Simulation summary

- BaLaCuThS5 in Fmmm, No. 69: r2SCAN cell volume (Z = 8) 1688 Å³
- ZrIrCu in Cmcm: LDA volume of the unit cell (12 atoms) 188.0 Å³, volume per atom 15.67 Å³
- W5VN6 in P-6m2, No. 187: PBEsol cell volume V 117.5 Å³, number of atoms in the cell 12
- D019 Ti3Al: PET-MAD-S 1.6 (machine-learned potential) volume of the conventional unit cell 133.3 Å³, number of formula units Z 2